Computed values

Calculations on Ge (space group Ia-3) with Tersoff (force field) yield a volume of the unit cell (16 atoms) of 335.6 Å³ and a volume per atom of 20.98 Å³. Calculations on LiTlAlF₅ (space group Pc) with r2SCAN meta-GGA yield a volume of the unit cell (16 atoms) of 213.6 Å³.